{"compound": "Y₃NTe₃", "space_group": "P2₁/c, No. 14", "method": "r²SCAN+rVV10", "elastic stiffness constant C11 [GPa]": 94.0, "elastic stiffness constant C12 [GPa]": 28.8, "elastic stiffness constant C13 [GPa]": 48.6, "elastic stiffness constant C22 [GPa]": 88.7, "elastic stiffness constant C23 [GPa]": 40.8, "elastic stiffness constant C33 [GPa]": 77.9}
{"compound": "MoPd8", "space_group": "I4/mmm", "method": "DFT (r2SCAN)", "elastic stiffness constant C11 [GPa]": 309, "elastic stiffness constant C12 [GPa]": 118, "elastic stiffness constant C13 [GPa]": 174, "elastic stiffness constant C33 [GPa]": 258, "elastic stiffness constant C44 [GPa]": 97.4, "elastic stiffness constant C66 [GPa]": 42.9}
{"compound": "Rb₂CuBr₃", "space_group": "Pnma, No. 62", "method": "r²SCAN+rVV10", "elastic stiffness constant C11 [GPa]": 34.8, "elastic stiffness constant C12 [GPa]": 8.8, "elastic stiffness constant C13 [GPa]": 13.9, "elastic stiffness constant C22 [GPa]": 31.6, "elastic stiffness constant C23 [GPa]": 18.1, "elastic stiffness constant C33 [GPa]": 33.4}
{"compound": "Nb₃Mn₂Al₃", "space_group": "Immm, No. 71", "method": "DFT (r2SCAN)", "elastic stiffness constant C44 [GPa]": 111, "elastic stiffness constant C55 [GPa]": 111, "elastic stiffness constant C66 [GPa]": 104}
{"compound": "Ti₅Te", "space_group": "Cmmm, No. 65", "method": "DFT (r2SCAN)", "elastic stiffness constant C11 [GPa]": 130, "elastic stiffness constant C12 [GPa]": 75.2, "elastic stiffness constant C13 [GPa]": 120, "elastic stiffness constant C22 [GPa]": 183, "elastic stiffness constant C23 [GPa]": 65.1, "elastic stiffness constant C33 [GPa]": 133}
{"compound": "BaAu₂GeSe₂S₂", "space_group": "C2, No. 5", "method": "r²SCAN+rVV10", "elastic stiffness constant C11 [GPa]": 54.1, "elastic stiffness constant C12 [GPa]": 29.7, "elastic stiffness constant C13 [GPa]": 30.5, "elastic stiffness constant C22 [GPa]": 38.8, "elastic stiffness constant C23 [GPa]": 32.2, "elastic stiffness constant C33 [GPa]": 62.4}
{"compound": "CaV₃O₅", "space_group": "P2₁/m, No. 11", "method": "r²SCAN+U", "elastic stiffness constant C11 [GPa]": 327, "elastic stiffness constant C12 [GPa]": 99.2, "elastic stiffness constant C13 [GPa]": 131, "elastic stiffness constant C22 [GPa]": 295, "elastic stiffness constant C23 [GPa]": 119, "elastic stiffness constant C33 [GPa]": 245}
{"compound": "Sc₃Co₂Ag", "space_group": "P4/mmm, No. 123", "method": "DFT (r2SCAN)", "elastic stiffness constant C11 [GPa]": 168, "elastic stiffness constant C12 [GPa]": 49.3, "elastic stiffness constant C13 [GPa]": 64.9, "elastic stiffness constant C33 [GPa]": 145, "elastic stiffness constant C44 [GPa]": 50.9, "elastic stiffness constant C66 [GPa]": 50.9}
{"compound": "Ca₂LaNbO₆", "space_group": "R3, No. 146", "method": "DFT (r2SCAN)", "elastic stiffness constant C11 [GPa]": 222, "elastic stiffness constant C12 [GPa]": 111, "elastic stiffness constant C13 [GPa]": 79.1, "elastic stiffness constant C33 [GPa]": 152, "elastic stiffness constant C44 [GPa]": 47.5, "elastic stiffness constant C14 [GPa]": 6.0}
{"compound": "Zr₃Sn₂Se₈", "space_group": "C2/m, No. 12", "method": "r²SCAN+rVV10", "elastic stiffness constant C46 [GPa]": 3.5}
{"compound": "Y₆RuS₄", "space_group": "Cmcm, No. 63", "method": "DFT (r2SCAN)", "elastic stiffness constant C11 [GPa]": 148, "elastic stiffness constant C12 [GPa]": 67.7, "elastic stiffness constant C13 [GPa]": 46.8, "elastic stiffness constant C22 [GPa]": 131, "elastic stiffness constant C23 [GPa]": 51.8, "elastic stiffness constant C33 [GPa]": 150}
{"compound": "Sr₂Ni₂Rh", "space_group": "Immm, No. 71", "method": "DFT (r2SCAN)", "elastic stiffness constant C44 [GPa]": 24.7, "elastic stiffness constant C55 [GPa]": 18.5, "elastic stiffness constant C66 [GPa]": 42.4}